formula & symmetry & method & result \\
\hline
Ag$_{12}$Te$_{6}$Se & R-3 & r2SCAN & electrons per atom (filled shells, Se 4p) 4.9; band centre from the Fermi level (filled shells, Se 4p) -2.73 eV \\
Hf$_{2}$MoGa$_{5}$ & I4/mmm & r2SCAN & electrons per atom (filled shells, Hf 5d) 3.2; band centre from the Fermi level (filled shells, Hf 5d) -2.88 eV; electrons per atom (filled shells, Mo 4d) 5.3; band centre from the Fermi level (filled shells, Mo 4d) -2.10 eV; electrons per atom (filled shells, Ga 4s) 1.0; band centre from the Fermi level (filled shells, Ga 4s) -6.99 eV \\
TlCoHfS3 & P21/m & r2SCAN & electrons per atom (filled shells, S 3p) 4.7; band centre from the valence band top (filled shells, S 3p) -3.82 eV \\
AgHgSI & Pmma & r2SCAN+rVV10 & electrons per atom (filled shells, I 5p) 5.6; band centre from the valence band top (filled shells, I 5p) -1.73 eV \\